Within r²SCAN+rVV10, against HSE06's band edges, Be on Al's site in CdGaAlSe4 in I-4 is found to have a distance of the deepest charge transition level from the closer band edge of 0.85 eV and an acceptor transition level of the dopant relative to the valence-band maximum of 0.85 eV.